| Compound | Space group | Functional | Result |
|---|---|---|---|
| hexagonal Sc3CoIr2Sn3 | No. 189 | DFT (r2SCAN) | energy above the convex hull 0.0 meV/atom; crystal binding energy relative to isolated atoms 5.30 eV atom⁻¹; Fermi-level density of states 0.33 per eV per atom; bare Sommerfeld coefficient 7.02 mJ/(mol K²); mass per unit volume 9.55 g cm⁻³; SOC-corrected formation energy -0.753 eV atom⁻¹ |
| tetragonal Pd7GeAs2 | No. 139 | DFT (r2SCAN) | energy above the convex hull 63 meV/atom; crystal binding energy relative to isolated atoms 4.19 eV atom⁻¹; Fermi-level density of states 0.33 per eV per atom; bare Sommerfeld coefficient 7.8 mJ/(mol K²); mass per unit volume 10.07 g cm⁻³ |
| triclinic TlCeH2Br8 | No. 2 | r²SCAN+rVV10 | energy above the convex hull 74 meV/atom; crystal binding energy relative to isolated atoms 2.87 eV atom⁻¹; Fermi-level density of states 0.38 per eV per atom; bare Sommerfeld coefficient 10.8 mJ/(mol K²); mass per unit volume 4.44 g cm⁻³; SOC-corrected formation energy -0.926 eV atom⁻¹ |
| rhombohedral Ba2LaPd9 | No. 166 | DFT (r2SCAN) | energy above the convex hull 19 meV/atom; crystal binding energy relative to isolated atoms 4.34 eV atom⁻¹; Fermi-level density of states 0.45 per eV per atom; bare Sommerfeld coefficient 12.8 mJ/(mol K²); mass per unit volume 9.52 g cm⁻³ |
| rhombohedral Ti4FeC2N3 | No. 160 | PBEsol+DMFT | electronic specific heat coefficient 4.37 mJ/(mol K²) |
| monoclinic FeGaSi | No. 12 | PBEsol+DMFT | electronic specific heat coefficient 8.652 mJ/(mol K²) |
| Ba2Mg2B2TeO10 | Cmce | DFT (r2SCAN) | 50 K vibrational entropy 22 J/(mol K); 100 K vibrational entropy 78 J/(mol K); 200 K vibrational entropy 201 J/(mol K); 298 K vibrational entropy 306 J/(mol K); 600 K vibrational entropy 544 J/(mol K); 1000 K vibrational entropy 743 J/(mol K) |
| tetragonal Co2Pt2Cu3 | No. 107 | PBEsol+DMFT | electronic specific heat coefficient 85.82 mJ/(mol K²) |
| hexagonal ZrFe3 | No. 194 | DFT (r2SCAN) | energy above the convex hull 24 meV/atom; crystal binding energy relative to isolated atoms 5.05 eV atom⁻¹; Fermi-level density of states 0.50 per eV per atom; bare Sommerfeld coefficient 4.72 mJ/(mol K²); mass per unit volume 7.51 g cm⁻³ |
| orthorhombic CaAuIn4 | No. 63 | DFT (r2SCAN) | energy above the convex hull 19 meV/atom; crystal binding energy relative to isolated atoms 2.95 eV atom⁻¹; Fermi-level density of states 0.26 per eV per atom; bare Sommerfeld coefficient 3.66 mJ/(mol K²); mass per unit volume 7.85 g cm⁻³; SOC-corrected formation energy -0.444 eV atom⁻¹ |
| hexagonal Al2(HPO3)3 (aluminium phosphite) | No. 176 | DFT (r2SCAN) | 50 K vibrational entropy 12 J/(mol K); 100 K vibrational entropy 44 J/(mol K); 200 K vibrational entropy 128 J/(mol K); 298 K vibrational entropy 207 J/(mol K); 600 K vibrational entropy 405 J/(mol K); 1000 K vibrational entropy 586 J/(mol K) |
| ZnNi4AlP | P4/mmm | PBEsol+DMFT | electronic specific heat coefficient 18.032 mJ/(mol K²) |
| tetragonal Np2AsSe | No. 123 | DFT (r2SCAN) | crystal binding energy relative to isolated atoms 5.15 eV atom⁻¹; Fermi-level density of states 0.62 per eV per atom; bare Sommerfeld coefficient 5.88 mJ/(mol K²); mass per unit volume 9.99 g cm⁻³; SOC-corrected formation energy -1.493 eV atom⁻¹ |
| tetragonal MgHf2Au2 | No. 127 | DFT (r2SCAN) | energy above the convex hull 59 meV/atom; crystal binding energy relative to isolated atoms 4.72 eV atom⁻¹; Fermi-level density of states 0.51 per eV per atom; bare Sommerfeld coefficient 6.05 mJ/(mol K²); mass per unit volume 12.85 g cm⁻³; SOC-corrected formation energy -0.514 eV atom⁻¹ |
| cubic MgNiCuGa | No. 216 | DFT (r2SCAN) | energy above the convex hull 84 meV/atom; crystal binding energy relative to isolated atoms 3.49 eV atom⁻¹; Fermi-level density of states 0.36 per eV per atom; bare Sommerfeld coefficient 3.40 mJ/(mol K²); mass per unit volume 6.86 g cm⁻³ |
| tetragonal Ca4Pd | No. 141 | DFT (r2SCAN) | energy above the convex hull 21 meV/atom; crystal binding energy relative to isolated atoms 2.80 eV atom⁻¹; Fermi-level density of states 0.62 per eV per atom; bare Sommerfeld coefficient 7.30 mJ/(mol K²); mass per unit volume 2.50 g cm⁻³ |